First-principles data

Q: What does r2SCAN+U give for SrLaCoMnO6 (space group Cm)?
A: The E_hull is 0.0 meV/atom and the density is 6.32 g/cc.

Task: estimate the CHGNet 0.3.0 (machine-learned potential) result for La2FeZnO6 (space group R-3) (pressure: 20 GPa).
Answer: lowest optical phonon frequency at Γ (imaginary shown as negative) 73.27 cm-1

Task: estimate the r2SCAN result for a neutral Zr vacancy defect (20-fold site) in Zr3Pd2Zn7 (space group C2/m) (simulation box of 36 atoms).
Answer: mean outward NN displacement Δr around the defect 0.014 Å and largest host-atom relaxation distance 0.062 Å

Q: What does r2SCAN+rVV10 give for SbSe2 (space group R-3m)?
A: The incompressibility is 32 GPa.

Measurements on undoped Gd2O3 (Ia-3) find a band gap of 5.6 eV.
Q: What does B3LYP give for Ru substituting for Gd (site 1 of 2) in Gd2O3 (space group Ia-3) (1 in 16) (remark: doubtful)?
A: The calculated max. energy gap near EF is 2.583 eV.

Task: estimate the r2SCAN result for the (111) surface of TiMnIrGe (space group F-43m) (ending in Ti over Ir).
Answer: E_vac − EF 3.58 eV

Q: What does WC give for Fe3InSn2 (space group P6/mmm) (remark: not the ground state)?
A: The DOS within ~0.2 eV of EF is 0.587 states/eV per atom, the spin polarization around the Fermi energy is -31.28 %, the largest local magnetic moment (spin contribution) is 1.780 μB and the orbital moment of the most magnetic element is 0.087 μB.

Q: What does r2SCAN give for TaVGeC (space group P63mc)?
A: The incompressibility is 206 GPa.

Task: estimate the r2SCAN result for Nb2Mo5W5 (space group P2/c) (+1% biaxial strain in the (001) plane).
Answer: calculated Eg 0.00 eV

Task: estimate the r2SCAN+rVV10 result for Y7C2NI12 (space group P-1).
Answer: effective mass mn* for electrons 7° away from [111] 1.1 m₀, effective mass mn* for electrons 17° away from [11−1] 1.7 m₀ and effective mass mn* for electrons 11° away from [1−10] 14 m₀

Task: estimate the r2SCAN+D4 result for the (0001) surface of joséite-A (Bi4TeS2).
Answer: specific surface energy 0.18 J m⁻²

Task: estimate the the RPA on formation and cohesion (on r2SCAN's orbitals) result for CoAlS3 (space group Pnma).
Answer: atomisation energy per atom within the random phase approximation (RPA) 3.96 eV atom⁻¹

Task: estimate the r2SCAN result for LaCoZn2 (space group Cmcm).
Answer: formation energy from the elements -0.21 eV atom⁻¹

Q: What does r2SCAN give for ZnSb2 (space group P43212)?
A: The net magnetization is 0.00 μB/atom.

Q: What does HSE06 give for La3SbO7 (space group Cmcm)?
A: The calculated Eg is 4.53 eV.

Q: What does r2SCAN shifted to the HSE06 gap give for Ag3HS2 (space group R-3m)?
A: The calculated energy difference ΔE (absorption onset minus band gap) is 0.65 eV, the energy at which direct absorption first reaches 10 per micrometre is 3.30 eV, the absorption coefficient at 589 nm from direct transitions is 0.00 per μm and the ideal solar cell efficiency for a 0.5 μm thick absorber with direct absorption only is 3.4 %.

Q: What does HSE06 give for Pb2Te2O7 (space group Cm)?
A: The calculated Eg^dir is 3.69 eV, the calculated energy gap including spin-orbit interaction is 3.29 eV and the calculated smallest direct gap including spin–orbit coupling (SOC) is 3.54 eV.

Task: estimate the LDA result for Mg5Zn3O8 (space group P2/m).
Answer: calculated max. energy gap near EF 3.017 eV and calculated HOMO-LUMO gap 3.017 eV

Task: estimate the r2SCAN + spin-orbit coupling result for TlTcBr6 (space group C2/m).
Answer: magnetocrystalline anisotropy energy per unit volume 0.22 MJ/m³ and magnetocrystalline anisotropy energy 0.33 meV per magnetic atom

Task: estimate the r2SCAN+U result for the (0001) surface of CaMoF6 (space group R-3) (top layer 3 F, then Mo, from the bulk band edges).
Answer: surface ionization potential (IP) 7.87 eV

Task: estimate the AM05 result for Sc2InS (space group R-3m) (+3% uniaxial strain along [1-100]).
Answer: calculated Eg 0.00 eV

Task: estimate the r2SCAN result for the (112) surface of ZrAl3-type MnPd3.
Answer: E_vac − EF 4.60 eV

Task: estimate the SevenNet-0 (machine-learned potential) result for PbGeTeO6 (space group P312).
Answer: Voigt–Reuss–Hill shear modulus 40.87 GPa, Young's modulus E in the Hill approximation 107.3 GPa, C11 199.4 GPa, C12 91.65 GPa, C13 54.95 GPa and C33 110.0 GPa

Task: estimate the r2SCAN and r2SCAN+rVV10 result for LaAgTe2 (space group P21/c).
Answer: ion-clamped dielectric constant 10.7, ionic part of the relative permittivity 8.57, refr. index 3.27, birefringence 0.184, sub-bandgap reflectance 0.282 and optical polarizability 21.7 Å³ per formula unit

Task: estimate the MS1 result for YScGe2O7 (space group C2).
Answer: hole conductivity effective mass (directional harmonic mean) 1.880 m₀

Task: estimate the r2SCAN result for lithium iodate (space group Pna21) (remark: signs depend on the cell's orientation).
Answer: lattice contribution to the linear electro-optic coefficient r33 3.88 pm/V, lattice contribution to the linear electro-optic coefficient r51 2.39 pm/V, lattice contribution to the linear electro-optic coefficient r23 3.07 pm/V, lattice contribution to the linear electro-optic coefficient r42 2.11 pm/V and lattice contribution to the linear electro-optic coefficient r13 0.44 pm/V

Q: What does r2SCAN+rVV10 give for C12H22Co5O14 (space group P-1)?
A: The nearest-neighbour H–O distance is 0.96 Å, the nearest-neighbour H–C distance is 1.09 Å, the nearest-neighbour C–O distance is 1.25 Å and the nearest-neighbour Co–O distance is 2.02 Å.

Task: estimate the LDA result for LuNi2Si2 (space group I4/mmm) (-2% [100] uniaxial strain).
Answer: DOS within ~0.2 eV of EF 0.627 states/eV per atom

Q: What does r2SCAN+rVV10 give for CaZnPBr (space group R-3m)?
A: The abs(CQ) for Zn is 2.47 MHz, the frequency of the uppermost Zn NQR line is 0.740 MHz, the phosphorus electric field gradient (Vzz) is -1.33 ×10²¹ V/m², the η of the EFG at P is 0.00, the bromine electric field gradient (Vzz) is 1.07 ×10²¹ V/m² and the η of the EFG at Br is 0.00.

Q: What does r2SCAN+U give for CoAuO2 (space group R-3m)?
A: The average second-order on-site IFC of Co atoms is 483 N/m, the average second-order on-site IFC of Au atoms is 204 N/m and the average second-order on-site IFC of O atoms is 286 N/m.

Task: estimate the r2SCAN result for Y7Ir2S2 (space group Imm2).
Answer: mean atoms-in-molecules (AIM) charge on Y 1.37 e, mean atoms-in-molecules (AIM) charge on Ir -3.14 e and mean atoms-in-molecules (AIM) charge on S -1.66 e

Q: What does r2SCAN+rVV10 give for Si4Te3Se (space group P2/c)?
A: The net magnetization is 0.00 μB/atom.